DFT results

Formula, Space group, Theory, Remark, Result, expt.
Au2Pd, I4/mmm, PBEsol, -, crystal density 17.03 g/cm3; average nearest-neighbour interatomic distance 2.775 Å; a-axis lattice constant 3.370 Å; mean distance between the palladium site and the 10 closest atoms 2.795 Å, -
glassy cobalt-zirconium (82 at.% Co and 18 at.% Zr), -, r2SCAN, a learned potential made the glass, volumetric mass density 8.36 g/cm3, -
glassy nickel-niobium (62 at.% Ni and 38 at.% Nb), -, r2SCAN, a learned potential made the glass, mass per unit volume 8.901 g/cm3; CN_avg 12.21; average bond length 2.668 Å; per-atom formation energy -0.109 eV/atom, -
CaZnUO5, P21/c, r2SCAN, -, crystal density 6.39 g/cm3; E_hull (compound itself excluded from the hull) 135 meV/atom; cohesive energy 5.79 eV/atom, -
NbV5Sn2, P-4m2, r2SCAN, -, crystal density 7.747 g/cm3; average nearest-neighbour interatomic distance 2.513 Å; a-axis lattice constant 5.042 Å; c-axis length 4.933 Å; mean distance between the niobium site and the 2 closest atoms 2.467 Å, -
WAl, P4/nmm, r2SCAN, -, crystal density 11.41 g/cm3; E_hull (compound itself excluded from the hull) 27 meV/atom; cohesive energy 5.90 eV/atom; Fermi-level density of states 0.40 per eV per atom, -
ReB2-type tungsten diboride, P63/mmc, r2SCAN, -, crystal density 11.94 g/cm3; cohesive energy 7.14 eV/atom; Fermi-level density of states 0.107 per eV per atom, WB2 (hexagonal): density = 12.75 g/cm³
IrTe, R-3m, r²SCAN+D4, -, crystal density 11.85 g/cm3; E_hull (compound itself excluded from the hull) 350 meV/atom; Fermi-level density of states 0.83 per eV per atom, -